Calculated properties

Cu16In7Al8SbSe16S16 (#1) | r2SCANh | unit-cell volume 1371 Å³ | number of atoms in the cell 64